First-principles data

Ba4NiTc2O12 (space group R-3m)
functional: r2SCAN+U
energy above hull: 0.0 meV/atom
density: 6.42 g/cm³

CaBi2O(BO3)2 (space group Pnma)
functional: r2SCAN and r2SCAN+rVV10
highest polar longitudinal frequency: 1443 cm-1

Ti2Fe3Ir (space group P6_3/mmc)
functional: DFT-r2SCAN
magnetisation: 0.75 T
spin polarisation at Fermi level: -35 %

Te2Se (space group R3m)
functional: r2SCAN+rVV10
highest phonon frequency: 205 cm-1
highest longitudinal phonon frequency at gamma: 205 cm-1
mean phonon frequency: 98 cm-1
Debye temperature of the mean phonon frequency: 187 K
widest phonon gap: 0 cm-1
zero point energy: 18.1 meV/atom

Mo (110)/zircon-structured HfSiO4 (100) interface
functional: r2SCAN+rVV10
remark: this method failed a lab check: a work of adhesion's change between two substrates
work of separation: 1.26 J/m²
work of adhesion (at most twice the metal's surface energy): 1.26 J/m²
contact angle: 129 degrees

beta-Ga2O3 (space group C2/m), N on O's site next to interstitial H
functional: PBE0
remark: N_O–H_i(+5) may not be converged
transition level above valence band (+5/+3): 1.09 eV

lithium scandium tetrafluoride (space group I4_1/a)
functional: DFT-r2SCAN
isochoric specific heat at 298 K: 0.943 J/(g K)

La4Mg3Al (space group R-3m)
functional: DFT-r2SCAN
shear modulus: 23 GPa
Young's modulus: 57 GPa

Pd6Pt2Al (space group C2/m)
functional: DFT-r2SCAN
unscreened plasma energy of free electrons: 5.13 eV
least unscreened plasma energy over polarisations: 3.84 eV
lowest plasmon: 23.34 eV
plasmonic quality −ε1/ε2 at 633 nm: 0.67
sunlight absorbed by an opaque piece: 28 %
daylight through a 10 nm film: 23 %

Ti2Ni2GaSb (space group I-42d)
functional: DFT-r2SCAN
hole Frohlich coupling: 0.305
hole polaron binding: 11 meV
mean longitudinal polar phonon: 37 meV

La2Cu4Ge3Si (space group P-4m2)
functional: DFT-r2SCAN
bulk modulus: 103 GPa

Ca4MgTe5 (space group R-3m)
functional: r2SCAN+rVV10
isochoric specific heat at 298 K: 0.292 J/(g K)